Calculated properties

Within PBEsol+DMFT, a (110)-oriented slab of IrRh<sub>4</sub> (about 8 Å thick ({210} on the underlying cubic axes), with Pt for the outermost Rh) is found to have an electronic heat capacity coefficient γ of 16.890 mJ/(mol K²).
a-Si<sub>0.77</sub>Ca<sub>0.23</sub>O<sub>1.332</sub>N<sub>0.292</sub> was studied in r2SCAN+rVV10 (remark: a learned potential made the glass), where its vibrational entropy at 300 K equals 1.77 k_B per atom and its zero-point energy equals 97.6 meV/atom.
Ru<sub>7</sub>Ag (No. 42) (on the lattice of Co7Ag) was studied in PBEsol+DMFT, where its electronic heat capacity coefficient γ equals 17.200 mJ/(mol K²).
Within r2SCAN, Co5Ni (Cm) is found to have an energy above hull of 27 meV/atom, a cohesive energy of 4.70 eV/atom, a states at Fermi level of 0.78 per eV per atom, an unenhanced Sommerfeld coefficient of 11.04 mJ/(mol K²) and a density of 9.20 g/cm³.
Within PBEsol+DMFT, Ti<sub>3</sub>Pt<sub>4</sub> (No. 139) is found to have an electronic heat capacity coefficient γ of 12.334 mJ/(mol K²).
Within r2SCAN, Mg<sub>5</sub>In<sub>2</sub>Ga<sub>5</sub> (No. 12) is found to have an energy above hull of 94 meV/atom, a cohesive energy of 2.36 eV/atom, a states at Fermi level of 0.34 per eV per atom, an unenhanced Sommerfeld coefficient of 9.7 mJ/(mol K²) and a density of 4.82 g/cm³.
Within r2SCAN, LaRh<sub>3</sub>P<sub>2</sub> (No. 12) is found to have an energy above hull of 27 meV/atom, a cohesive energy of 5.64 eV/atom, a states at Fermi level of 0.33 per eV per atom, an unenhanced Sommerfeld coefficient of 4.68 mJ/(mol K²) and a density of 8.69 g/cm³.
Within r2SCAN, YMg<sub>2</sub>Ga<sub>6</sub> (No. 191) is found to have an energy above hull of 85 meV/atom, a cohesive energy of 3.00 eV/atom, a states at Fermi level of 0.33 per eV per atom, an unenhanced Sommerfeld coefficient of 7.02 mJ/(mol K²) and a density of 5.42 g/cm³.